Crystal  Symmetry  System  Theory  Result
ZrSn3S6Se2  C2/m, monoclinic  -  PET-OMat-S (machine-learned potential)  min. optical phonon freq. at Γ (imag. as negative) 18.49 cm⁻¹
LaZn2Ga3  P6/mmm, hexagonal  -  MACE-MPA-0 (machine-learned potential)  min. optical phonon freq. at Γ (imag. as negative) 43.08 cm⁻¹
SrHfF6  Fm-3m, cubic  input structure in space group R-3  GGA-PBEsol  min. optical phonon freq. at Γ (imag. as negative) 29.52 cm⁻¹; orientationally averaged electronic relative permittivity ε_r,∞ 1.901; polarization-averaged long-wavelength refractive index 1.379; birefringence n_∥ − n_⊥ relative to the optic axis 0.000
Mg4IrCu3  P4/mmm  -  GGA-PBEsol  min. optical phonon freq. at Γ (imag. as negative) 31.34 cm⁻¹; ρ_ab (phonon-limited, 300 K) 8.789 μΩ cm; phonon-induced electrical resistivity in the c direction at 300 K 12.22 μΩ cm; electron-phonon coupling strength λ 0.323; conduction-electron mean free path at 300 K 11.72 nm
TiNiIn5  P4/mmm, tetragonal  -  PET-OMat-S (machine-learned potential)  min. optical phonon freq. at Γ (imag. as negative) 70.84 cm⁻¹
W2IrNi  Pmm2  +3% uniaxial strain along [100], other dimensions held  HSE  min. optical phonon freq. at Γ (imag. as negative) 74.55 cm⁻¹
TiCuZnAl  Pmmm  on the lattice of TiAuZnAl  HSE  min. optical phonon freq. at Γ (imag. as negative) 104.7 cm⁻¹
MgHgZn2Te4  P-4m2, tetragonal  -  r²SCAN  min. optical phonon freq. at Γ (imag. as negative) 26.65 cm⁻¹